First-principles data

* Nb2Ni5Te6 (space group P-1): r2SCAN nearest neighbours (Ni–Ni) 2.44 Å, nearest neighbours (Ni–Te) 2.49 Å, nearest neighbours (Ni–Nb) 2.62 Å
* Ag$_{6}$MgY$_{2}$ (space group C2/m): r2SCAN electrons per atom (filled shells, Y 4d) 2.4, band centre from the Fermi level (filled shells, Y 4d) -2.11 eV, electrons per atom (filled shells, Ag 4d) 9.8, band centre from the Fermi level (filled shells, Ag 4d) -5.09 eV
* Bi$_{3}$In$_{5}$S$_{12}$ (space group C2/m), native In interstitial, under the most favorable growth conditions for the defect: r²SCAN with HSE06 band edges (remark: further charges may be stable) formation energy with Fermi level in mid gap -0.15 eV
* GaO$_{6}$PtTa (space group P4$_{2}$nm), 600 K: r2SCAN lattice thermal conductivity within one 100 nm grain (a) 4.8 W/(m K), lattice thermal conductivity within one 100 nm grain (b) 4.8 W/(m K), lattice thermal conductivity within one 100 nm grain (c) 4.3 W/(m K)
* SnTiZn (space group Cmmm): r2SCAN mean Bader charge (Ti) 1.09 e, mean Bader charge (Zn) -0.34 e, mean Bader charge (Sn) -0.75 e
* Ba$_{2}$CaGa (space group P4/mmm): r2SCAN shear modulus 11.1 GPa, Young's modulus 27.3 GPa, Poisson ratio 0.22, density 3.66 g/cm³, hydrostatic bulk modulus 16.1 GPa, universal anisotropy index 0.51
* Mn12Ge4N3 (space group P4/m): r2SCAN plasma frequency 1.90 eV, rms Fermi velocity 1.81 ×10⁵ m/s, resistivity times mean free path 27.7 ×10⁻¹⁶ Ω m², lowest plasma frequency 1.58 eV, highest plasma frequency 2.04 eV, resistivity times mean free path along best axis 25.0 ×10⁻¹⁶ Ω m²
* Cl$_{5}$PuSc (space group C2/c): r²SCAN+rVV10 electron mass (along b) 3.1 m_e, electron mass (at 3° from a) 3.3 m_e, electron mass (at 3° from the normal to the ab plane) 11 m_e